First-principles data

* calcium aluminum ruthenium oxide Ca2AlRuO6 (C2/m, monoclinic): r2SCAN shifted to the HSE06 gap refractive index n for 589 nm light polarised at 12° to the c axis 2.59, n(589 nm) at 23° from the a axis 2.62, refractive index n along [010] at λ = 589 nm 2.64